InFeF6 (P-1) by r2SCAN+rVV10 -> magnetic moment per formula unit 0.00 μB
Zn2InSbO6 (#146) by r2SCAN meta-GGA -> magnetic moment per formula unit 0.00 μB
NiSnBr6 (R3) by DFT (PBEsol) (remark: another spin order may be lower) -> magnetic moment per formula unit 2.0 μB
sodium cadmium oxide (Na6CdO4) (#186) by r2SCAN meta-GGA -> magnetic moment per formula unit 0.00 μB